BiIn2SbS2 (Cm, monoclinic), -1% [010] uniaxial strain by r²SCAN+D3(BJ) => lowest optical phonon at the zone centre (negative if imaginary) 43.39 cm⁻¹
half-Heusler RuZrTe by WC => lowest optical phonon at the zone centre (negative if imaginary) 188.6 cm⁻¹